Simulation summary

formula  space group  system  theory  adsorption energy of whole H2 in r2SCAN [eV]
tetragonal Ni6InTe2  I4mm, tetragonal  (001)-oriented surface  r2SCAN  -0.12